{"formula": "orthorhombic CaIrZnAl", "sg": "#36", "xc": "r²SCAN", "energy above hull (E_hull) [meV atom⁻¹]": 86, "cohesive energy [eV/atom]": 4.14, "electronic DOS g(E_F) [per eV per atom]": 0.51, "γ_bare [mJ/(mol K²)]": 4.80, "ρ [g/cm^3]": 6.85, "formation energy with SOC [eV/atom]": -0.562}
{"formula": "monoclinic Ca₂Pd₃Ge₂", "sg": "#12", "xc": "r²SCAN", "energy above hull (E_hull) [meV atom⁻¹]": 63, "cohesive energy [eV/atom]": 4.21, "electronic DOS g(E_F) [per eV per atom]": 0.26, "γ_bare [mJ/(mol K²)]": 4.27, "ρ [g/cm^3]": 6.59}
{"formula": "rhombohedral Ba₂Pd₆AuBi", "sg": "#148", "xc": "r²SCAN", "energy above hull (E_hull) [meV atom⁻¹]": 78, "cohesive energy [eV/atom]": 3.91, "electronic DOS g(E_F) [per eV per atom]": 0.26, "γ_bare [mJ/(mol K²)]": 6.0, "ρ [g/cm^3]": 9.39, "formation energy with SOC [eV/atom]": -0.462}
{"formula": "rhombohedral ScMg₈Pd₆", "sg": "#148", "xc": "r²SCAN", "energy above hull (E_hull) [meV atom⁻¹]": 69, "cohesive energy [eV/atom]": 3.39, "electronic DOS g(E_F) [per eV per atom]": 0.37, "γ_bare [mJ/(mol K²)]": 13.2, "ρ [g/cm^3]": 5.14}
{"formula": "orthorhombic YScCr₂B₈", "sg": "#26", "xc": "r²SCAN", "energy above hull (E_hull) [meV atom⁻¹]": 10, "cohesive energy [eV/atom]": 6.10, "electronic DOS g(E_F) [per eV per atom]": 0.04, "γ_bare [mJ/(mol K²)]": 1.2, "ρ [g/cm^3]": 4.77}
{"formula": "monoclinic HfAgZn₁₁", "sg": "#12", "xc": "r²SCAN", "energy above hull (E_hull) [meV atom⁻¹]": 31, "cohesive energy [eV/atom]": 2.04, "electronic DOS g(E_F) [per eV per atom]": 0.20, "γ_bare [mJ/(mol K²)]": 6.2, "ρ [g/cm^3]": 8.65, "formation energy with SOC [eV/atom]": -0.085}
{"formula": "tetragonal Ta₄Nb₃Zn", "sg": "#123", "xc": "r²SCAN", "energy above hull (E_hull) [meV atom⁻¹]": 54, "cohesive energy [eV/atom]": 6.57, "electronic DOS g(E_F) [per eV per atom]": 1.12, "γ_bare [mJ/(mol K²)]": 21.20, "ρ [g/cm^3]": 12.68, "formation energy with SOC [eV/atom]": 0.000}
{"formula": "monoclinic GST (Ge₂Sb₂Te₅)", "sg": "#8", "xc": "r²SCAN+rVV10", "energy above hull (E_hull) [meV atom⁻¹]": 58, "cohesive energy [eV/atom]": 2.96, "electronic DOS g(E_F) [per eV per atom]": 0.03, "γ_bare [mJ/(mol K²)]": 0.63, "ρ [g/cm^3]": 6.14, "formation energy with SOC [eV/atom]": -0.040, "observed": "Ge2Sb2Te5 (layered tetradymite-like, P-3m1): formation enthalpy -96.16 kJ/mol, or -0.1107 eV/atom (298 K, silver-saturated, extrapolated from 455-505 K, EMF of galvanic cells); Ge2Sb2Te5 (trigonal, P-3m1): density 6.441 g/cm³ (X-ray density)"}
{"formula": "Y3HfAl8", "sg": "P3m1", "xc": "r²SCAN", "energy above hull (E_hull) [meV atom⁻¹]": 38, "cohesive energy [eV/atom]": 4.48, "electronic DOS g(E_F) [per eV per atom]": 0.43, "γ_bare [mJ/(mol K²)]": 12.4, "ρ [g/cm^3]": 4.72, "formation energy with SOC [eV/atom]": -0.525}
{"formula": "monoclinic Ca₂MgPt₂Ge₃", "sg": "#8", "xc": "r²SCAN", "energy above hull (E_hull) [meV atom⁻¹]": 70, "cohesive energy [eV/atom]": 4.38, "electronic DOS g(E_F) [per eV per atom]": 0.33, "γ_bare [mJ/(mol K²)]": 6.24, "ρ [g/cm^3]": 7.61, "formation energy with SOC [eV/atom]": -0.759}
{"formula": "monoclinic Ho₂Mo₂C₃", "sg": "#12", "xc": "r²SCAN", "energy above hull (E_hull) [meV atom⁻¹]": 31, "electronic DOS g(E_F) [per eV per atom]": 0.36, "γ_bare [mJ/(mol K²)]": 6.02, "ρ [g/cm^3]": 9.04}
{"formula": "RuAlSi", "sg": "P-1", "xc": "r²SCAN", "energy above hull (E_hull) [meV atom⁻¹]": 101, "cohesive energy [eV/atom]": 5.42, "electronic DOS g(E_F) [per eV per atom]": 0.10, "γ_bare [mJ/(mol K²)]": 0.69, "ρ [g/cm^3]": 6.56}
{"formula": "tetragonal Ir₂TaIn", "sg": "#123", "xc": "r²SCAN", "energy above hull (E_hull) [meV atom⁻¹]": 79, "cohesive energy [eV/atom]": 6.63, "electronic DOS g(E_F) [per eV per atom]": 0.51, "γ_bare [mJ/(mol K²)]": 4.80, "ρ [g/cm^3]": 17.27, "formation energy with SOC [eV/atom]": -0.468}
{"formula": "cubic CmPt₂", "sg": "#227", "xc": "r²SCAN", "energy above hull (E_hull) [meV atom⁻¹]": 0.0, "cohesive energy [eV/atom]": 6.17, "electronic DOS g(E_F) [per eV per atom]": 0.37, "γ_bare [×10⁻⁴ k_B/K per atom]": 1.06, "ρ [g/cm^3]": 18.5, "total magnetization [μB per formula unit]": 0.00}
{"formula": "HfMoMn", "sg": "Imma", "xc": "r²SCAN", "energy above hull (E_hull) [meV atom⁻¹]": 44, "cohesive energy [eV/atom]": 5.21, "electronic DOS g(E_F) [per eV per atom]": 0.61, "γ_bare [mJ/(mol K²)]": 4.29, "ρ [g/cm^3]": 11.06, "formation energy with SOC [eV/atom]": -0.138}
{"formula": "tetragonal Y₅GaAl₄", "sg": "#123", "xc": "r²SCAN", "energy above hull (E_hull) [meV atom⁻¹]": 60, "cohesive energy [eV/atom]": 4.26, "electronic DOS g(E_F) [per eV per atom]": 0.34, "γ_bare [mJ/(mol K²)]": 7.9, "ρ [g/cm^3]": 4.44}
{"formula": "Rh3Zn2In2", "sg": "C2/m", "xc": "r²SCAN", "energy above hull (E_hull) [meV atom⁻¹]": 102, "cohesive energy [eV/atom]": 3.82, "electronic DOS g(E_F) [per eV per atom]": 0.42, "γ_bare [mJ/(mol K²)]": 7.00, "ρ [g/cm^3]": 9.94}
{"formula": "Zr3PdPt2Zn3", "sg": "P-62m", "xc": "r²SCAN", "energy above hull (E_hull) [meV atom⁻¹]": 0.0, "cohesive energy [eV/atom]": 4.93, "electronic DOS g(E_F) [per eV per atom]": 0.57, "γ_bare [mJ/(mol K²)]": 12.15, "ρ [g/cm^3]": 10.29, "formation energy with SOC [eV/atom]": -0.825}
{"formula": "YZrW4", "sg": "F-43m", "xc": "r²SCAN", "energy above hull (E_hull) [meV atom⁻¹]": 127, "cohesive energy [eV/atom]": 6.89, "electronic DOS g(E_F) [per eV per atom]": 0.72, "γ_bare [mJ/(mol K²)]": 10.20, "ρ [g/cm^3]": 13.22, "formation energy with SOC [eV/atom]": 0.071}
{"formula": "orthorhombic SrPdGa₂Si", "sg": "#44", "xc": "r²SCAN", "energy above hull (E_hull) [meV atom⁻¹]": 18, "cohesive energy [eV/atom]": 3.85, "electronic DOS g(E_F) [per eV per atom]": 0.29, "γ_bare [mJ/(mol K²)]": 3.40, "ρ [g/cm^3]": 6.20}
{"formula": "monoclinic MgGa₂Al₂", "sg": "#15", "xc": "r²SCAN", "energy above hull (E_hull) [meV atom⁻¹]": 123, "cohesive energy [eV/atom]": 2.88, "electronic DOS g(E_F) [per eV per atom]": 0.35, "γ_bare [mJ/(mol K²)]": 4.20, "ρ [g/cm^3]": 4.07}
{"formula": "hexagonal TbHg₃", "sg": "#194", "xc": "r²SCAN", "remark": "4f levels left out", "energy above hull (E_hull) [meV atom⁻¹]": 0.0, "electronic DOS g(E_F) [per eV per atom]": 0.46, "γ_bare [mJ/(mol K²)]": 4.32, "ρ [g/cm^3]": 13.52, "formation energy with SOC [eV/atom]": -0.464}
{"formula": "monoclinic Hf₂IrCu", "sg": "#11", "xc": "r²SCAN", "energy above hull (E_hull) [meV atom⁻¹]": 0.0, "cohesive energy [eV/atom]": 6.60, "electronic DOS g(E_F) [per eV per atom]": 0.47, "γ_bare [mJ/(mol K²)]": 4.40, "ρ [g/cm^3]": 14.54, "formation energy with SOC [eV/atom]": -0.667}
{"formula": "hexagonal TiGa₆", "sg": "#194", "xc": "r²SCAN", "energy above hull (E_hull) [meV atom⁻¹]": 0.0, "cohesive energy [eV/atom]": 3.33, "electronic DOS g(E_F) [per eV per atom]": 0.38, "γ_bare [mJ/(mol K²)]": 6.30, "ρ [g/cm^3]": 6.52}
{"formula": "orthorhombic Mg₃Pt₂Zn", "sg": "#62", "xc": "r²SCAN", "energy above hull (E_hull) [meV atom⁻¹]": 29, "cohesive energy [eV/atom]": 3.68, "electronic DOS g(E_F) [per eV per atom]": 0.30, "γ_bare [mJ/(mol K²)]": 4.32, "ρ [g/cm^3]": 8.71, "formation energy with SOC [eV/atom]": -0.664}
{"formula": "SrPt2InSn", "sg": "P21/m", "xc": "r²SCAN", "energy above hull (E_hull) [meV atom⁻¹]": 31, "cohesive energy [eV/atom]": 4.58, "electronic DOS g(E_F) [per eV per atom]": 0.40, "γ_bare [mJ/(mol K²)]": 4.75, "ρ [g/cm^3]": 10.1, "formation energy with SOC [eV/atom]": -0.792}
{"formula": "orthorhombic MgPd₂Ga", "sg": "#63", "xc": "r²SCAN", "energy above hull (E_hull) [meV atom⁻¹]": 6, "cohesive energy [eV/atom]": 3.89, "electronic DOS g(E_F) [per eV per atom]": 0.35, "γ_bare [mJ/(mol K²)]": 3.32, "ρ [g/cm^3]": 8.52}
{"formula": "Bi2Sb2S3", "sg": "R-3m", "xc": "r²SCAN+rVV10", "energy above hull (E_hull) [meV atom⁻¹]": 36, "cohesive energy [eV/atom]": 3.13, "electronic DOS g(E_F) [per eV per atom]": 0.03, "γ_bare [mJ/(mol K²)]": 0.42, "ρ [g/cm^3]": 6.48, "formation energy with SOC [eV/atom]": -0.214}
{"formula": "cubic Ca₄Au", "sg": "#221", "xc": "r²SCAN", "energy above hull (E_hull) [meV atom⁻¹]": 62, "cohesive energy [eV/atom]": 2.69, "electronic DOS g(E_F) [per eV per atom]": 0.61, "γ_bare [mJ/(mol K²)]": 7.15, "ρ [g/cm^3]": 3.05, "formation energy with SOC [eV/atom]": -0.349}
{"formula": "EuMnH5", "sg": "Pnma", "xc": "r²SCAN", "energy above hull (E_hull) [meV atom⁻¹]": 0.0, "cohesive energy [eV/atom]": 2.81, "electronic DOS g(E_F) [per eV per atom]": 0.14, "γ_bare [mJ/(mol K²)]": 2.31, "ρ [g/cm^3]": 5.80}
{"formula": "orthorhombic HfCo₂Sn₂", "sg": "#59", "xc": "r²SCAN", "energy above hull (E_hull) [meV atom⁻¹]": 92, "cohesive energy [eV/atom]": 4.69, "electronic DOS g(E_F) [per eV per atom]": 0.27, "γ_bare [mJ/(mol K²)]": 3.25, "ρ [g/cm^3]": 10.17, "formation energy with SOC [eV/atom]": -0.220}
{"formula": "orthorhombic ScMg₂In", "sg": "#63", "xc": "r²SCAN", "energy above hull (E_hull) [meV atom⁻¹]": 8, "cohesive energy [eV/atom]": 2.76, "electronic DOS g(E_F) [per eV per atom]": 0.44, "γ_bare [mJ/(mol K²)]": 4.12, "ρ [g/cm^3]": 3.96}